monoclinic Rb2KUS4 in P2/m by r2SCAN+rVV10 → mean atomic volume 30 Å³/atom